Simulation summary

When La5ThIn2 intermetallic (P4/mmm) is calculated with r²SCAN, the cell volume per atom is 32.2 Å^3/atom. When the zirconium hafnium nitride ZrHf3N4 (Pm-3m) is calculated with GGA-PBEsol, the cell volume per atom is 11.5 Å^3/atom.